DFT results

Formula; Symmetry; Method; Remark; Shear sound speed (polycrystalline) [km/s]; Debye temperature from elastic wave velocities [K]
Hf3FeRh2; P4/mmm; DFT-PBEsol; -; 1.768; 235.2
Pt2CoAl4; P4/mmm; HISS; -; 2.906; 392.7
ZrIrAs; P-43m; PET-OMat-S (machine-learned potential); -; 2.272; 277.8
Fe-Co-Ni compound Fe3CoNi; No. 160; DFT-PBEsol; not the ground state; 2.553; 387.1
MnLaNP; No. 129; DFT (LDA); doubtful; 3.661; 502.8
ZrTi2Ni4Si4 (zirconium titanium nickel silicide); No. 71; PET-OMat-S (machine-learned potential); -; 3.999; 557.1
AlGaZnSe3Te; No. 1; DFT-PBEsol; -; 2.192; 247.3
Ba3FeTa2O9 (barium iron tantalum oxide); No. 164; DFT-PBEsol; -; 3.129; 437.0